DFT results

## amorphous La–Al–O–N (21.2 at.% La, 20.3 at.% Al, 50.9 at.% O and 7.6 at.% N)
r²SCAN with HSE06's shift results
remark: a learned potential made the glass
theoretical E_Tauc: 4.25 eV
refractive index at a wavelength of 633 nm: 1.980

## amorphous Hf–La–Ta–O (16 at.% Hf, 13.5 at.% La, 5.2 at.% Ta and 65.3 at.% O)
r²SCAN with HSE06's shift results
remark: a learned potential made the glass
theoretical E_Tauc: 5.314 eV
refractive index at a wavelength of 633 nm: 2.072